First-principles data

Compound & Symmetry & System & Functional & Remark & Surface energy γ [J m⁻²] \\
\hline
Sc4O5 & I4/m & (130) surface & DFT (r2SCAN) & - & 1.12 \\
Tm$_2$SrO$_4$(100) & #62 & outermost layer half a layer of Sr, subsurface O & DFT (r2SCAN) & - & 1.26 \\
calciborite (CaB2O4) & Pccn & (110) surface, ending in Ca over O & DFT (r2SCAN) & - & 0.78 \\
Bi$_3$PbGaZn(013) & #44 & - & r2SCAN+rVV10 & - & 0.46 \\
Nb$_2$Ti$_2$C$_3$(101) & #12 & - & DFT (r2SCAN) & - & 2.20 \\
ordered LaGa$_{0.5}$Al$_{2.5}$(010) & #38 & 16.5 Å thick & rev-vdW-DF2 & doubtful: it includes the strain energy of another functional's geometry & 1.33 \\
SnFeCuLiS$_4$(123) & #82 & - & DFT (r2SCAN) & may be polar & 0.49 \\
BaLaAuTe3 & Cmcm & (130) surface, ending in Au over BaTe & r2SCAN+rVV10 & - & 0.47 \\
GaZn$_2$AgS$_4$(100) & #31 & - & DFT (r2SCAN) & - & 0.46 \\
Al$_2$MgSe$_4$(211) & #62 & - & r2SCAN+rVV10 & - & 0.65 \\
Sn$_2$Pd$_4$ScY(11$\bar{2}$0) & #166 & 9.3 Å thick & r2SCAN+SOC & doubtful: it includes the strain energy of another functional's geometry & 1.18 \\
K2NiF4-type strontium orthotitanate(110) & - & - & DFT (r2SCAN) & - & 1.00 \\
Cu$_2$Ba$_3$O$_5$(114) & #71 & outermost layer Cu, subsurface BaO & DFT (r2SCAN) & - & 0.82 \\
mercurous molybdate(010) & #7 & - & DFT (r2SCAN) & - & 0.16 \\
VNbC(01$\bar{1}$3) & #156 & - & DFT (r2SCAN) & - & 2.77 \\
InKTe$_2$(100) & #140 & - & DFT (r2SCAN) & - & 0.19 \\
ZrBa$_6$O$_8$(110) & #225 & outermost layer half a layer of Ba, subsurface 2 O & DFT (r2SCAN) & - & 0.71 \\
Sn$_3$Sc$_5$(10$\bar{1}$0) & #193 & outermost layer Sn, subsurface Sc & DFT (r2SCAN) & - & 1.30 \\
Mn$_2$Ca$_3$O$_6$(101) & #139 & outermost layer MnO, subsurface O & r2SCAN+U & - & 0.81 \\
SnInPd$_2$Ba(100) & #129 & - & DFT (r2SCAN) & perhaps lowered by a distortion & 0.75 \\
VIr2Al8 & Immm & (010) surface & DFT (r2SCAN) & - & 1.78 \\
cubic BTO(210) & #221 & - & DFT (r2SCAN) & - & 1.09 \\
Pb$_2$La$_5$Ge$_2$(001) & #64 & - & DFT (r2SCAN) & - & 0.77 \\
ordered Cd$_{0.5}$Zn$_{0.5}$In$_2$Se$_2$S$_2$(110) & #216 & - & DFT (r2SCAN) & may be polar & 0.51 \\